Q: What does r2SCAN give for AgSnF$_{8}$ in C2/c?
A: The crystallographic density D$_{x}$ is 4.52 g/cc, the energy above the lowest-energy combination of other phases is 47 meV per atom and the cohesive energy E$_{c}$ is 3.05 eV per atom.

Task: estimate the r²SCAN+rVV10 result for Bi$_{3}$O$_{4}$Br$_{2}$ in Cmmm (treated as non-magnetic).
Answer: crystallographic density D$_{x}$ 8.54 g/cc and cohesive energy E$_{c}$ 3.63 eV per atom

Q: What does r2SCAN give for Fe$_{2}$HfGe in Fm$\bar{3}$m?
A: The crystallographic density D$_{x}$ is 11.51 g/cc and the cohesive energy E$_{c}$ is 5.04 eV per atom.

Q: What does r2SCAN give for Na$_{2}$Mg$_{5}$Cu$_{4}$ in I4/mmm?
A: The crystallographic density D$_{x}$ is 3.35 g/cc, the energy above the lowest-energy combination of other phases is 78 meV per atom and the N(E$_{F}$) is 0.36 per eV per atom.

Task: estimate the r²SCAN+rVV10 result for KNaZrTe$_{3}$ in P2$_{1}$.
Answer: crystallographic density D$_{x}$ 4.14 g/cc and cohesive energy E$_{c}$ 3.69 eV per atom

Task: estimate the r2SCAN result for Pb2YbF6 in P-62m.
Answer: crystallographic density D$_{x}$ 8.98 g/cc, energy above the lowest-energy combination of other phases 39 meV per atom, cohesive energy E$_{c}$ 4.52 eV per atom and N(E$_{F}$) 0.69 per eV per atom

Task: estimate the r²SCAN+rVV10 result for Cs$_{2}$Au$_{3}$Hg in Pmma.
Answer: crystallographic density D$_{x}$ 9.63 g/cc, energy above the lowest-energy combination of other phases 33 meV per atom, cohesive energy E$_{c}$ 2.55 eV per atom and N(E$_{F}$) 0.30 per eV per atom

Task: estimate the r2SCAN result for Cs$_{3}$Na$_{2}$Br$_{5}$ in Cmmm.
Answer: crystallographic density D$_{x}$ 3.58 g/cc, energy above the lowest-energy combination of other phases 60 meV per atom and cohesive energy E$_{c}$ 2.96 eV per atom

Q: What does r2SCAN give for K$_{2}$Pb$_{2}$O$_{3}$ in R32?
A: The crystallographic density D$_{x}$ is 5.68 g/cc and the cohesive energy E$_{c}$ is 3.65 eV per atom.
In experiments on K2Pb2O3 (cubic, I213), the density is 5.98 g/cm³.

Task: estimate the r2SCAN result for Hf$_{8}$Pd$_{11}$ in C2/m.
Answer: crystallographic density D$_{x}$ 12.57 g/cc, cohesive energy E$_{c}$ 5.73 eV per atom and N(E$_{F}$) 0.458 per eV per atom

Q: What does r2SCAN give for CsKMg$_{2}$F$_{6}$ in Pm$\bar{3}$m?
A: The crystallographic density D$_{x}$ is 4.05 g/cc, the energy above the lowest-energy combination of other phases is 32 meV per atom and the cohesive energy E$_{c}$ is 4.53 eV per atom.

Task: estimate the r2SCAN result for Li6CaPb2 in P-3m1.
Answer: crystallographic density D$_{x}$ 4.59 g/cc, energy above the lowest-energy combination of other phases 12 meV per atom, cohesive energy E$_{c}$ 2.32 eV per atom and N(E$_{F}$) 0.08 per eV per atom